Simulation summary

* Cu2Mg3Sc2 (space group Cmmm): r2SCAN quadrupole coupling size (Cu) 28.2 MHz, highest NQR line (Cu) 15.5 MHz
* BF13Sn5 (space group P2_1/c), v_F, 4e site at (0.12, 0.02, 0.5), most favorable growth conditions for the defect: r2SCAN+rVV10 with HSE06 band edges (remark: further charges may be stable) formation energy with Fermi level at valence band top (charge +1) -1.69 eV, formation energy with Fermi level at valence band top (charge 0) 1.34 eV, formation energy with Fermi level at valence band top (charge -1) 4.40 eV
* a-Ge27Sb12Se39Si22: r2SCAN+rVV10 (remark: a learned potential made the glass) harmonic heat capacity (500 K) 0.339 J/(g K), harmonic heat capacity (600 K) 0.342 J/(g K)
* HNaS (space group P2_1/m), electron carriers: r2SCAN with spin–orbit coupling highest power factor over relaxation time (300 K) 4.7 ×10¹⁰ W/(m K² s), highest power factor over relaxation time (600 K) 15 ×10¹⁰ W/(m K² s), highest power factor over relaxation time (900 K) 29 ×10¹⁰ W/(m K² s)
* Ag2As2Ba (space group I4/mmm), (001) facet, terminated by a half layer of Ba, with As beneath: r2SCAN surface energy 0.55 J/m²
* Hf3Si2(100)/ErAs(100) junction: r2SCAN+rVV10 work of separation 1.75 J/m², shortest distance across 2.53 Å, contact potential -0.60 eV
* NbPS (space group Immm), (010) facet, P-terminated, with Nb2S2 beneath: r2SCAN work function 5.19 eV
* BaNdMn2O6 (space group P4/mmm): r2SCAN+U (remark: 4f moments left out) log moment slope with log volume 0.47, hydrostatic bulk modulus 178 GPa
* alpha-O5SV: r2SCAN+U bulk modulus 51 GPa
* Co6LiP4 (space group P-6m2): r2SCAN nearest neighbours (Co–P) 2.15 Å, nearest neighbours (Li–P) 2.63 Å
* reidite (ZrSiO4) (space group I41/a), Cl on O's site: r2SCAN with HSE06 band edges (remark: further charges may be stable) zero phonon line (hole capture at charge 0) 4.96 eV, relaxation energy (hole capture at charge 0) 0.76 eV, mean phonon energy (hole capture at charge 0) 81 meV, lower bound on the Huang Rhys factor (hole capture at charge 0) 9.4, classical barrier to nonradiative capture (hole capture at charge 0) 5.81 eV, emission peak if radiative (hole capture at charge 0) 4.20 eV
* BaNb3Te3 (space group P21/m): r2SCAN+rVV10 electrons per atom (filled shells, Ba 5p) 6.0, band centre from the Fermi level (filled shells, Ba 5p) -14.15 eV, electrons per atom (filled shells, Nb 4d) 4.3, band centre from the Fermi level (filled shells, Nb 4d) -1.99 eV, electrons per atom (filled shells, Te 5s) 1.7, band centre from the Fermi level (filled shells, Te 5s) -11.66 eV
* MoP2 (space group C2/m), external pressure of 9 GPa: HSE06 lowest optical phonon at the zone centre (negative if imaginary) 198.8 cm⁻¹
* AgGa5S8 (space group P-42m): r2SCAN (remark: signs depend on the cell's orientation) piezoelectric strain coefficient (d14) -5.6 pC/N, piezoelectric strain coefficient (d36) -2.6 pC/N
* Ba16Cu7LaO48TaTe7 (space group Cmmm): r2SCAN bulk modulus 120 GPa
* BaCaLaSrTe4 (space group P2/m): PET-OMat-S (machine-learned potential) bulk modulus 38 GPa
* C6H12MnN8O4 (space group P-1): r2SCAN+rVV10 bulk over shear modulus 2.49, longitudinal sound speed 4.15 km/s, transverse sound speed 2.12 km/s, mean sound speed 2.38 km/s, Debye temperature 334 K, minimum lattice thermal conductivity 1.0 W/(m K)
* Mg2C3 (space group C2/m), B on C's site, site 2a at 0 0 0, in the growth that favours it most: r2SCAN with HSE06 band edges (remark: further charges may be stable) formation energy with Fermi level in mid gap 0.22 eV
* Ru2Si on Si(001), with segregated Hf: r2SCAN with HSE06 band edges (remark: this method failed its lab check) electron barrier 0.49 eV, hole barrier 0.63 eV
* FePt2 (space group I41/amd), spins alternating (110) planes: rMS-RPBEl magnetic moment 0.00 μB per atom
* Ca3Ga2Pt7 (space group R-3m): r2SCAN (remark: metallic, and in good metals electrons carry most of the heat) bulk over shear modulus 2.31, longitudinal sound speed 4.29 km/s, transverse sound speed 2.25 km/s, mean sound speed 2.51 km/s, Debye temperature 284 K, minimum lattice thermal conductivity 0.70 W/(m K)
* C24H24MnN6O8S2 (space group P-1): r2SCAN+rVV10 mean Bader basin volume (N) 13.8 Å³, mean Bader basin volume (H) 4.6 Å³, mean Bader basin volume (Mn) 10.2 Å³, mean Bader basin volume (C) 10.2 Å³, mean Bader basin volume (O) 16.6 Å³, mean Bader basin volume (S) 5.1 Å³
* struvite (NH4MgPO4·6H2O), Li_Mg: DD-RSH-CAM (remark: further charges may be stable) transition level above valence band (+1/0) 3.37 eV, transition level below conduction band (+1/0) 6.50 eV, transition level above valence band (0/-1) 3.52 eV, transition level below conduction band (0/-1) 6.34 eV
* Cl6Mn2Na (space group C2/m): r2SCAN largest atomic moment 4.03 μB, magnetisation 0.00 T, lead of parallel spins over the best other order -1 meV per magnetic atom